With DFT-PBEsol, we obtain for monoclinic Mg2La3In4 in C2/m, monoclinic a unit cell volume of 493.6 Å³ and a number of formula units Z of 2.
Calculations on tetragonal Na2TeO4 in I4/mmm, tetragonal with mBEEF yield a unit cell volume of 179.6 Å³ and a number of formula units Z of 2.